First-principles data

Calculations on HgCdTe2 [I-42d] with MACE-MPA-0 (machine-learned potential) yield a unit-cell volume (16 atoms) of 590.1 Å³.
Calculations on trigonal InAl2As2P [P3m1] with PBEsol yield a volume of the conventional unit cell (6 atoms) of 141.9 Å³.
With r2SCAN, we obtain for trigonal Se [P3221] (remark: doubtful: it relaxed to a cell whose proportions differ from the given one's by over 8%) a unit cell volume (3 atoms) of 87.76 Å³.
Calculations on orthorhombic Y4PtS2 [Cmcm] with r2SCAN yield a unit cell volume of 667.0 Å³ and a number of formula units Z of 4.